K<sub>2</sub>B<sub>2</sub>S<sub>7</sub> [C2/c], free holes; r2SCAN + spin-orbit coupling; absolute Seebeck coefficient S(T = 600 K) at doping level N = 1e+18 cm⁻³: 710 μV/K; absolute Seebeck coefficient S(T = 600 K) at doping level N = 1e+19 cm⁻³: 512 μV/K; absolute Seebeck coefficient S(T = 600 K) at doping level N = 1e+20 cm⁻³: 316 μV/K; absolute Seebeck coefficient S(T = 600 K) at doping level N = 1e+21 cm⁻³: 136 μV/K
AlGaAs<sub>2</sub> (100) [zincblende (110)]/Si (110) heterojunction, fit 2; r2SCAN+rVV10 with dielectric-dependent hybrid r2SCAN band edges (remark: not checked against measurements); ΔE<sub>v</sub> (AlGaAs<sub>2</sub> relative to Si): -0.33 eV; ΔE<sub>c</sub> (AlGaAs<sub>2</sub> relative to Si): 0.42 eV
AgPt<sub>3</sub>Sr<sub>2</sub>Si<sub>4</sub> [P-4m2]; r²SCAN; V<sub>zz</sub>(Sr): 2.23 ×10²¹ V/m²; EFG asymmetry (Sr): 0.62; magnitude of the Sr quadrupole coupling constant: 16.4 MHz; highest-frequency Sr NQR line: 2.65 MHz; V<sub>zz</sub>(Ag): 3.92 ×10²¹ V/m²; EFG asymmetry (Ag): 0.00
ScGeTe<sub>3</sub> [P2<sub>1</sub>/m], 2D sheet, 1L nanosheet; DFT-LDA; cleavage energy: 0.25 J m⁻²